monoclinic K4NiO4 in C2/m, monoclinic, ↑↓↑↓ spin stacking of (001) planes
functional: HSE06
calculated E_gap: 1.51 eV

monoclinic La6P2Te3S in C2/m, monoclinic
functional: HSE06
calculated electronic band gap Eg with SOC included: 0.00 eV

F in I4/m, at 4 GPa
functional: vdW-DF-cx
cell volume per atom: 12.2 Å3/atom

tetragonal tungsten phosphide in I4_1md, tetragonal
functional: HSE06
lowest q = 0 optical phonon frequency ν_opt (minus sign if imaginary): 118.2 cm^-1